- AlMnRuZr (F-43m, cubic): PBEsol+DMFT largest lasting moment of a d shell in the paramagnet 2.250 μB, largest instantaneous moment of a d shell 2.751 μB